Simulation summary

With r2SCAN+rVV10, we obtain for La4IrTe2S [P2/m] a lightness in the CIE L*a*b* color space of 60, a redness (a*) of -2, a CIELAB yellow-blue coordinate b* of -10 and a C*ab of 10.
With r²SCAN, we obtain for CuAl2Cr3S8 [R3m] (at 600 K) a median mean free path of heat-carrying phonons of 86 nm, a median group velocity vg of the heat carriers of 3.6 km s⁻¹ and a κ-weighted median phonon relaxation time of 24 ps.
With r²SCAN, we obtain for titanium-site ruthenium (Ru(Ti)) (site 1 of 2) in barium titanate [C222₁] (1/6 substitution) a lattice parameter a of 5.743 Å, a lattice constant b of 9.920 Å, a c-axis length of 13.95 Å, a mean dopant-site bond length (CN = 6) of 2.001 Å and a volume change per atom of -0.523 %.
With r²SCAN, we obtain for the Mg-Rh-Ir compound MgRhIr₂ [Imm2] a plasma frequency of 5.6 eV, a square root of the mean-square Fermi velocity of 0.60 ×10⁶ m/s, an Allen–Dynes logarithmically averaged phonon energy of 17 meV, an α²F(ω)/ω-weighted RMS phonon energy of 19 meV, a λ⟨(ħω)²⟩ of 94 meV² and a phonon energy ħω where cumulative λ(ω) reaches λ/2 of 17 meV.